DFT results

We ran r²SCAN+rVV10 on tetragonal CoSn₂(110)/cubic ZrMo₂(111) and found that its work of separation is 4.24 J/m², its shortest distance across is 2.56 Å and its contact potential is -0.245 eV.

We ran DFT (r2SCAN) on Mg3Ti2O7 in Cmc21 (at 600 K) and found that its frequency below which heat is carried in 100 nm grains (50%) is 90 cm-1 and its frequency below which heat is carried in 100 nm grains (90%) is 362 cm-1.

We ran DFT (r2SCAN) on Sc2PdAl6 in P-3m1 and found that its shear modulus is 40.1 GPa, its Young's modulus is 106 GPa, its Poisson ratio is 0.32, its density is 3.76 g/cm³, its hydrostatic bulk modulus is 96.2 GPa and its universal anisotropy index is 0.74.

When SrFeF4 in C2/c is calculated with r²SCAN+U, the bulk modulus is 75 GPa.

When ZrTiSe2Te2 in P3m1 (-1% uniaxial strain along [11-20]) is calculated with r²SCAN+D3(BJ) (remark: without LO-TO splitting), the highest zone-center phonon frequency is 285 cm-1.

We ran DFT (r2SCAN) on the (100) face of Cu₄O₃ in I4₁/amd (a half-occupied layer of Cu termination above Cu₂O₃) and found that its moment within spheres of topmost atoms (Cu) is 0.06 μB.

We ran DFT (r2SCAN) on Al₂Pt₅Gd in I4/mmm (remark: without LO-TO splitting) and found that its highest zone-center phonon frequency is 350 cm-1.

We ran r²SCAN+rVV10 on Pr4Bi3 in I-43d (remark: without LO-TO splitting) and found that its highest zone-center phonon frequency is 125 cm-1.

We ran DFT (r2SCAN) on Sr2Zn4In3Ge in P-4m2 and found that its reflectance (450 nm) is 51 %, its reflectance (550 nm) is 56 %, its reflectance (633 nm) is 57 % and its reflectance (650 nm) is 56 %.

When holes in hexagonal Li3P in P63/mmc is calculated with r²SCAN + spin-orbit coupling (remark: The undoped crystal's own electrons and holes change the coefficient by 10 μV/K or more up to 10¹⁸ per cm³ at 900 K, and the second set's often at heavier doping and lower temperature too. Those values hang on the gap, and on giving electrons and holes the same relaxation time. r2SCAN usually makes a gap too narrow. HSE06 gives these bands a gap of 1.28 eV), the Seebeck coefficient at 300 K (doping 1e+18 per cm³) is 576 μV/K, the Seebeck coefficient at 300 K (doping 1e+19 per cm³) is 379 μV/K, the Seebeck coefficient at 300 K (doping 1e+20 per cm³) is 194 μV/K and the Seebeck coefficient at 300 K (doping 1e+21 per cm³) is 52 μV/K.

When AgCuC₄N₆ in Amm2 (+1% biaxial strain in the (001) plane) is calculated with PET-OMat-S (machine-learned potential) (remark: doubtful: it relaxed to a cell whose proportions differ from the given one's by over 8%), the volume is 18.3 Å³/atom.

We ran PBEsol+D3 on In substituting for Pb in Rb2PbO3 in Pnma (1 in 4) and found that its net spin moment of the cell is 1 μB and its largest spin moment on one atom is 0.618 μB.

We ran DFT (r2SCAN) on Ca2TaWN5 in Cmc21 and found that its elastic constant (C44) is 63.2 GPa, its elastic constant (C55) is 41.4 GPa and its elastic constant (C66) is 80.8 GPa.

When KNaAs2O6 in C2/c is calculated with DFT (r2SCAN), the energy above hull is 29 meV/atom, the cohesive energy is 4.09 eV/atom and the density is 3.42 g/cm³.

When ScCl₅ in P2/m is calculated with r²SCAN+rVV10, the electrons per atom (filled shells, Sc 3d) is 1.5, the electrons per atom (filled shells, Cl 3p) is 5.2 and the band centre from the valence band top (filled shells, Cl 3p) is -2.35 eV.

When CsCl-type AlY is calculated with WC, the computed band gap is 0.00 eV.

We ran DFT (r2SCAN) on Ag₂Mo₂O₁₁Se₂ in C2/c and found that its energy above hull is 0.0 meV/atom, its cohesive energy is 4.44 eV/atom and its density is 5.29 g/cm³.

When C₄H₁₀N₄O₂ in C2/c is calculated with r²SCAN+rVV10, the electrons per atom (filled shells, N 2p) is 2.6 and the band centre from the valence band top (filled shells, N 2p) is -5.06 eV.

When BaMgAl in I4/mmm (-1% uniaxial strain along [110]) is calculated with DFT (r2SCAN), the lowest optical phonon at the zone centre (negative if imaginary) is 68.84 cm⁻¹.

We ran r²SCAN+U on VCrSc₂O₆ in R3 (at 600 K) and found that its cubic forces at classical thermal displacements percent of harmonic is 21, its four phonon percent of heat carrying phonons scattering is 6 and its tunnelling percent of conductivity is 11.

We ran DFT (r2SCAN) on CrRh4AgGa2 in P4/mmm and found that its electrons per atom (filled shells, Cr 3d) is 4.8, its band centre from the Fermi level (filled shells, Cr 3d) is -2.29 eV, its electrons per atom (filled shells, Rh 4d) is 8.4, its band centre from the Fermi level (filled shells, Rh 4d) is -2.55 eV, its electrons per atom (filled shells, Ag 4d) is 9.7 and its band centre from the Fermi level (filled shells, Ag 4d) is -4.75 eV.

We ran r²SCAN with hybrid band edges on a-Ga₀.₅Si₀.₅O₁.₅N₀.₁₇/GaN (remark: a learned potential made the glass; this method failed a lab check: barrier for electrons) and found that its electron barrier is 2.058 eV.

When V₂PuNa₃S₆ in C2/m is calculated with DFT (r2SCAN), the nearest neighbours (V–S) is 2.50 Å, the nearest neighbours (Pu–S) is 2.69 Å and the nearest neighbours (Na–S) is 2.74 Å.

We ran DFT (r2SCAN) on NiCrSi in Pnma and found that its log moment slope with log volume is 0.98.

When C₈H₆Cl₂LiN₂O₅ in P-1 is calculated with r²SCAN+rVV10, the computed band gap is 0.90 eV.

When gamma-MnP₄ is calculated with HSE06 + spin-orbit coupling, the undoped conductivity over relaxation time (best conducting, 900 K) is 0.00030 ×10¹⁸ per Ω m s, the undoped conductivity over relaxation time (second, 900 K) is 0.00030 ×10¹⁸ per Ω m s and the undoped conductivity over relaxation time (third, 900 K) is 0.00018 ×10¹⁸ per Ω m s.

We ran DFT (r2SCAN) on a neutral vacancy on the magnesium sublattice in IrMg₃ in P6₃/mmc (site 4f at 1/3 2/3 0.58, Mg-rich) and found that its unrelaxed formation energy is 2.11 eV and its change of net moment is 0.0 μB.

We ran DFT (r2SCAN) on Y₃LaO₆ in C2 and found that its mean Bader charge (La) is 2.09 e, its mean Bader charge (Y) is 2.21 e and its mean Bader charge (O) is -1.45 e.

When GaInSe₂Te₂ in P1 is calculated with BLYP, the mean electron effective mass is 0.22 m_e.

We ran PBE0 on an aluminum-on-lanthanum substitution complexed with a vacancy on the lanthanum sublattice in hexagonal La₂O₃ (remark: the host may rearrange around Al_La–v_La(0); the host may rearrange around Al_La–v_La(-1); Al_La–v_La can rearrange into a lower defect) and found that its transition level above valence band (0/-1) is 1.53 eV.

We ran r²SCAN+rVV10 on amorphous Ti42Al29Hf29 oxide (remark: a learned potential made the glass) and found that its harmonic heat capacity (100 K) is 0.164 J/(g K), its harmonic heat capacity (150 K) is 0.265 J/(g K), its harmonic heat capacity (200 K) is 0.349 J/(g K), its harmonic heat capacity (250 K) is 0.414 J/(g K), its harmonic heat capacity (300 K) is 0.463 J/(g K) and its harmonic heat capacity (400 K) is 0.528 J/(g K).

We ran DFT (r2SCAN) on Sn₄P₃ in R-3m and found that its permittivity at 633 nm (ε1) is -13 and its permittivity at 633 nm (ε2) is 54.